Calculated properties

K2Zn2ZrOS4 in C2/m; DFT-r2SCAN; volume: 21 Å3/atom
C2Ta2WZr in P3m1; MS-B86bl; volume: 14 Å3/atom
BBrN2Sr2 in R-3m; DFT-r2SCAN; volume: 22 Å3/atom
Tl3NbS4 in I-43m; DFT-PBEsol; volume: 27 Å3/atom
ordered PrOBr0.5Cl0.5 in P4mm; DFT-r2SCAN; volume: 20 Å3/atom
ordered Zr0.5Ti0.5GeO4 in I-4m2, 1/1 superlattice; DFT-PBEsol; volume: 11 Å3/atom
S6Sb2U in C2/m; r²SCAN+rVV10; volume: 26 Å3/atom
ZrV4Ru5 in P4/mmm; DFT-r2SCAN; volume: 14 Å3/atom